DFT results

compound; space group; system; functional; result
orthorhombic HfEr2S5; Pnma; Er monovacancy, in the growth that favours it most; r²SCAN with HSE06 band edges; "formation energy at the VBM for charge state +1 1.17 eV; formation energy at the VBM for charge state 0 2.31 eV; formation energy at the VBM for charge state -1 2.59 eV; formation energy at the VBM for charge state -3 4.26 eV"
monoclinic WBa2O3F4; Cc; electron transport; r²SCAN+SOC; "maximum S²σ/τ at 300 K 16 ×10¹⁰ W/(m K² s); maximum S²σ/τ at 600 K 24 ×10¹⁰ W/(m K² s); maximum S²σ/τ at 900 K 31 ×10¹⁰ W/(m K² s)"